Simulation summary

DFT (r2SCAN) gives Rb2Zn2Si8O19 (space group C2) a distance to the next valence band of 0.00 eV.
r2SCAN+rVV10 predicts that PbAcO2Br (space group I4mm) has a distance to the next valence band of 0.82 eV.
r2SCAN+rVV10 gives IrTe2Br (space group R3m) a distance to the next valence band of 0.00 eV.
DFT (r2SCAN) gives Sc2Se2S (space group C2/m) a distance to the next valence band of 0.00 eV.
r2SCAN+rVV10 gives SrGa2Br4 (space group C2/m) a distance to the next valence band of 0.98 eV.
r2SCAN+rVV10 predicts that C6H15Cu6NS5 (space group P-1) has a distance to the next valence band of 0.04 eV.
DFT (r2SCAN) gives Pb2SiO4 (space group P-1) a distance to the next valence band of 0.35 eV.
r2SCAN+rVV10 predicts that Sn4GeSe6 (space group Cc) has a distance to the next valence band of 0.08 eV.
DFT (r2SCAN) gives Li3Pm2TmSe6 (space group C2/m) a distance to the next valence band of 0.09 eV.
DFT (r2SCAN) gives α-HC(NH2)2SnI3 (space group Amm2) a distance to the next valence band of 1.27 eV.
r2SCAN+rVV10 predicts that RbBrCl4 (space group P-1) has a distance to the next valence band of 0.06 eV.
r2SCAN+rVV10 gives RbK3Tl4Cl8 (space group R-3m) a distance to the next valence band of 0.21 eV.
r2SCAN+rVV10 gives rubidium guanidinate (space group Pnma) a distance to the next valence band of 0.17 eV.
r2SCAN+rVV10 predicts that Ba3Ga2Sb4 (space group C2/c) has a distance to the next valence band of 0.32 eV.
r2SCAN+rVV10 predicts that K8TiP4 (space group Fd-3m) has a distance to the next valence band of 0.00 eV.
r2SCAN+rVV10 predicts that C10H10F3NO7 (space group P-1) has a distance to the next valence band of 0.00 eV.